Calculated properties

Compound; Space group; Functional; Cell volume V [Å³]; Number of atoms in the cell
K₃LiSiO₄; C2, monoclinic; DFT (PBE); 602.6; 36